Calculated properties

Calculations on CoTaTe2 [P3m1] with HSE06 + SOC yield a undoped conductivity over relaxation time (a, 600 K) of 0.015 ×10¹⁸ per Ω m s, a undoped conductivity over relaxation time (a, 900 K) of 0.30 ×10¹⁸ per Ω m s, a undoped conductivity over relaxation time (c, 600 K) of 0.012 ×10¹⁸ per Ω m s and a undoped conductivity over relaxation time (c, 900 K) of 0.18 ×10¹⁸ per Ω m s. With r2SCAN, we obtain for Al₂InMgSr [Imm2] an electrons per atom (filled shells, In 5s) of 1.3, a band centre from the Fermi level (filled shells, In 5s) of -6.09 eV, an electrons per atom (filled shells, In 5p) of 2.9, a band centre from the Fermi level (filled shells, In 5p) of -2.29 eV, an electrons per atom (filled shells, Al 3p) of 2.7 and a band centre from the Fermi level (filled shells, Al 3p) of -2.59 eV. With r2SCAN shifted to the HSE06 gap + SOC, we obtain for Li2AgBiBr6 [C2] a refractive index at long wavelengths of 2.22, an electronic permittivity of 4.92, a refractive index at 589 nm of 2.42, a birefringence at long wavelengths of 0.118, a birefringence at 589 nm of 0.201 and a Abbe number of 5.5. Calculations on ScAlB₂O₆ [R-3] with HSE06 yield a calculated least direct gap of 6.75 eV and a calculated band gap with spin-orbit coupling of 6.44 eV. With r2SCAN+rVV10, we obtain for MoSSe on Mo0.25W0.75S2 a binding energy of 17.8 meV/Å², a spacing of 3.50 Å and an interface dipole of -0.0354 eV. With r2SCAN+U, we obtain for Rb2Mn2(SO4)3 [P213] a gap slope with pressure of -3.6 meV/GPa, a calculated gap slope with log volume of 0.18 eV, a calculated least direct gap slope with log volume of 0.12 eV, a log moment slope with log volume of 0.02 and a hydrostatic bulk modulus of 50.3 GPa. Calculations on TiGeO₄ [Cmmm] with r2SCAN yield an electron density of states mass of 0.69 m_e, an effective density of conduction states at 300 K of 1.4e+19 per cm³, a distance to the next conduction band of 1.40 eV, a hole mass of 1.7 m_e, a hole density of states mass of 1.7 m_e and an effective density of valence states at 300 K of 5.7e+19 per cm³. Calculations on Pb₂Nb₃Ti₃B [P-62m] with PBEsol yield a magnetic moment of 0.0 μB/atom. With r2SCAN + SOC, we obtain for conduction electrons in antifluorite Mg₂C (remark: The undoped crystal's own electrons and holes change the coefficient by 10 μV/K or more up to 10¹⁸ per cm³ at 900 K, and the second set's often at heavier doping and lower temperature too. Those values hang on the gap, and on giving electrons and holes the same relaxation time. r2SCAN usually makes a gap too narrow. HSE06 gives these bands a gap of 1.39 eV) a Seebeck coefficient at 300 K (doping 1e+18 per cm³) of -426 μV/K, a Seebeck coefficient at 300 K (doping 1e+19 per cm³) of -234 μV/K and a Seebeck coefficient at 300 K (doping 1e+20 per cm³) of -80 μV/K. With r2SCAN, we obtain for LiBa4Pu3O12 [C2/m] an electron mass (at 8° from [10−1]) of 7.4 m_e, an electron mass (at 2° from [101]) of 15 m_e and an electron mass (along b) of 24 m_e. Calculations on Ir₂Ge₃ [R-3c] with r2SCAN yield a plasma frequency of 3.34 eV, a rms Fermi velocity of 3.33 ×10⁵ m/s, a resistivity times mean free path of 17.9 ×10⁻¹⁶ Ω m², a lowest plasma frequency of 2.66 eV, a highest plasma frequency of 3.64 eV and a resistivity times mean free path along best axis of 16.2 ×10⁻¹⁶ Ω m². Calculations on InBa₃P₃ [Pnma] with r2SCAN+rVV10 yield a volume of 31 Å³/atom. With PET-OMat-S (machine-learned potential), we obtain for RuTaSi [P-6m2] a formation energy of -0.5 eV/atom. Calculations on Hf₃Sc [Pmmn] with r2SCAN yield a reflectance (450 nm) of 53 %, a reflectance (550 nm) of 57 %, a reflectance (633 nm) of 49 % and a reflectance (650 nm) of 48 %. With r2SCAN+DMFT at 600 K with a fixed double counting, paramagnetic, we obtain for ZrRhGa5 [P4/mmm] a paramagnet's gap by DMFT of 0.0 eV, a mass enhancement by DMFT of 1.02, an electronic heat capacity coefficient γ by DMFT, per formula unit of 5.6 mJ/(mol K²), a largest instantaneous local moment along one axis by DMFT of 1.16 μB and a paramagnet's largest lasting local moment along one axis by DMFT of 0.00 μB. Calculations on MgTaRuIr [F-43m] with r2SCAN yield an elastic constant (C11) of 411 GPa, an elastic constant (C12) of 144 GPa and an elastic constant (C44) of 133 GPa. With r2SCAN, we obtain for PtK₂O₂ [Cmc2₁] a mean Bader charge (K) of 0.81 e, a mean Bader charge (Pt) of 0.62 e and a mean Bader charge (O) of -1.11 e. Calculations on ordered Mg₂Zn₀.₅Hg₀.₅As₂ [P3m1] with PBEsol yield an onset of strong absorption (10 per μm) of 1.381 eV, a reflectance at 589 nm of 45.46 %, a refractive index at 589 nm of 4.589, an extinction coefficient at 589 nm of 1.555, a refractive index at 193 nm of 0.870 and an extinction coefficient at 193 nm of 2.380. With r2SCAN+U, we obtain for Fe₂O₇C₂ [P321] a field gradient Vzz (C) of 2.71 ×10²¹ V/m² and a field gradient's asymmetry (C) of 0.05. Calculations on Ru₃Y₂Si [R-3m] with r2SCAN yield a field gradient Vzz (Si) of -3.20 ×10²¹ V/m² and a field gradient's asymmetry (Si) of 0.00. With r2SCAN+rVV10, we obtain for SrCaTe2 [P4/mmm] (at 600 K) a frequency below which heat is carried (50%) of 52 cm-1 and a frequency below which heat is carried (90%) of 99 cm-1. Calculations on YWC2 [Pnma] with HSE06 + SOC yield a undoped conductivity over relaxation time (c, 300 K) of 210 ×10¹⁸ per Ω m s, a undoped conductivity over relaxation time (c, 600 K) of 210 ×10¹⁸ per Ω m s and a undoped conductivity over relaxation time (c, 900 K) of 210 ×10¹⁸ per Ω m s. Calculations on NiPtBa₂Sb₂ [P-6m2] with optB86b-vdW+SOC yield a magnetic moment of 0.0 μB/atom. Calculations on a-As₂₀Se₈₀ with r2SCAN+rVV10 (remark: a learned potential made the glass; this method failed its lab check; its conductivities tend to be low) yield a Allen-Feldman thermal conductivity at 300 K of 0.138 W/(m K) and a thermal diffusivity at 300 K of 0.106 mm²/s. With r2SCAN+rVV10, we obtain for TiLiKI₆ [P312] a formation energy of -1.1 eV/atom. Calculations on Al₃Cu₃ZrSc₂ [Amm2] with r2SCAN yield a states at the Fermi level of 0.50 per eV per atom. Calculations on Zn₂Y₂Ge₃ [Cmcm] with r2SCAN yield a wavelength (dip in reflectance) of 630 nm and a reflectance (dip in reflectance) of 50 %. With r2SCAN, we obtain for ordered In₀.₆₂₅Ga₀.₃₇₅P₀.₅As₀.₅ [Cm] (+0.5% biaxial strain in the (010) plane) an energy relative to the unstrained cell of 0.516 meV/atom and a mean in-plane stress, positive in tension of 0.708 GPa. Calculations on ZrRhAs [F-43m] with r2SCAN+D3(BJ)-ATM yield a volume of 18 Å³/atom. Calculations on ZnCu₂Sr [R-3m] with r2SCAN yield a bulk modulus of 57 GPa. Measurements on CoF3 (R-3c) find an ordered moment of 4.4 μB (for Co, 4.2 K). Calculations on CoF₃ [P4/mbm] with HSE06 yield a sizes of the largest moments within atomic spheres (Co) of 3.17 μB. Calculations on F substituting for S in wurtz-stannite MgCu₂SiS₄ (site 2a at 0 0.36 0.89, in the growth that favours it most) with r2SCAN with HSE06 band edges yield a formation energy with Fermi level in mid gap of 2.35 eV.